Computed values

crystal  space group  method  result
Sr2LaPt4Ga3  P-4m2  r2SCAN  cell volume 221.3 Å³; number of atoms in the cell 10
Ag9 Zn2  C2/m  PBEsol  cell volume 355.8 Å³; number of atoms in the cell 22
Ag3 Si1  Cmmm  r²SCAN+SOC  cell volume (8 atoms) 133.8 Å³
Ba1 Sb2  P2$_{1}$/m  r2SCAN  cell volume 217.2 Å³; number of atoms in the cell 6
Cu3 Ni1 O6  P$\bar{3}$m1  r²SCAN+U  cell volume 109.9 Å³; number of formula units Z 1; volume per atom 10.99 Å³
Cu1 O1 Sb1 Se2 Sr1  P2$_{1}$/m  r²SCAN+rVV10  cell volume 249.6 Å³; number of atoms in the cell 12; volume per atom 20.80 Å³
As8 Ca4 Hf3 Sc1  R$\bar{3}$m  r2SCAN  cell volume (hexagonal axes) 1099 Å³; number of formula units Z 3
Al3 Fe5 W2  R$\bar{3}$m  r2SCAN  cell volume (hexagonal axes) 385.2 Å³; number of formula units Z 3